## InGaAs$_{2}$(001)–Er interface
r²SCAN with HSE06 band edges results
remark: this method failed a lab check: a barrier's change between two contacts on one III–V crystal; this method failed a lab check: a barrier's change between two nitrides or other such compounds on Si or Ge; 4f levels left out
Φ$_{Bn}$: -0.41 eV
Φ$_{Bp}$: 0.93 eV

## monolayer MoSe2 on Mg(0001)
r²SCAN+rVV10 with HSE06 band edges results
remark: this method failed a lab check: a barrier's change between two contacts, against spectra
Φ$_{Bn}$: 0.584 eV
Φ$_{Bp}$: 1.22 eV

## CuAu(101) on BaF2(110) (fluorite structure)
r²SCAN+rVV10 with HSE06 band edges results
Φ$_{Bn}$: 4.10 eV

## Nb$_{4}$AlC$_{3}$(0001) (P6$_{3}$/mmc)/AlGaAs$_{2}$(100) (P$\bar{4}$m2) [zincblende (110)] stack
r²SCAN+rVV10 with HSE06 band edges results
remark: this method failed a lab check: a barrier's change between two metals on one substrate
Φ$_{Bn}$: 0.581 eV
Φ$_{Bp}$: 1.17 eV